With r²SCAN, we obtain for B₂O₆SrY in R-3 a shear modulus μ of 33.8 GPa, an E of 90.2 GPa, a Poisson's ratio of 0.33, a density ρ of 3.67 g cm⁻³, an incompressibility K of 86.4 GPa and an elastic anisotropy index Aᵁ of 1.6.